Simulation summary

r2SCAN predicts that ZnCu3Zr (P21/m) has a DOS at the Fermi level of 0.45 per eV per atom. HSE06 gives the random-alloy phase of Sr0.5Ba1.5In2O5 (Ima2) a calculated band gap of 2.24 eV. r2SCAN+U gives MgCeRbBr6 (P-31c) a site-projected magnetic moment of Ce of 1.01 Bohr magnetons. r2SCAN gives GaCuSeS (Cc) a max. EO coefficient rij of 4.10 pm/V, a maximum electro-optic figure of merit n³r of 101 pm/V and a maximum n³r/ε with ε along the applied field of 9.28 pm/V. r2SCAN predicts that NpCd2MgO6 (P21/c) has a site-projected magnetic moment of Np of 1.01 Bohr magnetons. r2SCAN+rVV10 gives AgAu2SiTe4 (I-42m) a N(EF) with SOC of 0.58 per eV per atom. r2SCAN with HSE06 band edges gives F on S's site in Ag2CdZn3Ga2S8 (P1) (site 1a at 0.85 0.82 0.74, in the growth that favours it most) an E_f(q = +1, EF = E_VBM) of -0.07 eV, an E_f(q = 0, EF = E_VBM) of 2.30 eV and an E_f(q = -1, EF = E_VBM) of 4.03 eV. r2SCAN+rVV10 predicts that Ta3N5(110) grown on trigonal GeO2(10-10) has a minimum interfacial distance of 1.83 Å.